First-principles data

* NbZr5N6 [C2/m]: PET-MAD-S 1.6 (machine-learned potential) volume of the conventional unit cell (Z = 2) 287.1 Å³
* cubic TaZnNdPbO6 [#216]: DFT-PBE unit-cell volume 524.9 Å³, number of atoms in the cell 40
* cubic MgNi [#221]: SevenNet-l3i5 (machine-learned potential) cell volume V (2 atoms) 28.05 Å³
* CuAuZnGeS4 [I-4]: DFT-HSE06 cell volume V (Z = 2) 321.8 Å³
* orthorhombic BaO3 [#41]: DFT-PBEsol unit-cell volume 261.4 Å³, number of atoms in the cell 16, volume per atom 16.34 Å³
* rhombohedral manganese orthotellurate [#148]: CHGNet 0.3.0 (machine-learned potential) (remark: not the ground state) volume of the unit cell (hexagonal axes) 755.8 Å³, number of atoms in the cell 60
* orthorhombic Zn3Dy [#62]: DFT-r2SCAN volume of the unit cell (Z = 4) 285.8 Å³
* orthorhombic FeLuC2 [#38]: DFT-r2SCAN unit cell volume 92.40 Å³, number of formula units Z 2, volume per atom 11.55 Å³